formula & space group & theory & remark & result \\
\hline
Re$_{4}$Fe$_{2}$CoNi$_{3}$ & #99 & r²SCAN & another spin order may be lower & magnetic moment 6.86 μB per formula unit \\
Mg$_{2}$NbN$_{3}$ & #8 & r²SCAN & - & magnetic moment per formula unit 0.00 μB \\
In$_{11}$CrW$_{12}$O$_{48}$ & #69 & r2SCAN+U & - & magnetic moment per formula unit 15.00 μB \\
RbKZrF$_{6}$ & #146 & r²SCAN & - & magnetic moment per formula unit 0.00 μB \\
V$_{2}$Ag$_{5}$Au$_{3}$ & #38 & PBEsol & doubtful & magnetic moment per formula unit 0.13 μB \\
Ta$_{3}$N & #12 & r²SCAN & - & total spin moment per formula unit 0.00 μB \\
Mn$_{4}$InAlB$_{4}$ & #65 & LAK & another spin order may be lower & total magnetic moment 11.02 μB/formula unit \\
YbMn2SbO6 & P21/c & r2SCAN+U & - & total magnetic moment 0.00 μB/formula unit \\
RuCo2Cu & C2/m & LDA & not the ground state & total spin moment 1.48 μB per formula unit \\
Hf$_{3}$GeO$_{8}$ & #121 & HSE06 & - & net moment per formula unit 0.00 μB \\
MoMnN & #119 & r²SCAN & doubtful; another spin order may be lower & magnetic moment per formula unit 2.21 μB \\
Nb$_{2}$Ni$_{3}$P$_{4}$ & #12 & r2SCAN+rVV10 & - & total magnetic moment 0.00 μB per formula unit \\
CsSc$_{9}$Te$_{12}$ & #162 & r2SCAN+rVV10 & the magnetic order is undecided & net magnetic moment 0.55 μB per formula unit \\
BaCrSe$_{3}$ & #221 & HSE06 & not the ground state & magnetic moment 2.92 μB/formula unit \\
Fe$_{4}$Co & #166 & PBE & - & magnetic moment per formula unit 11.8 μB \\
PtTh2Cl2 & R-3m & r2SCAN+rVV10 & - & net magnetic moment 0.00 μB per formula unit \\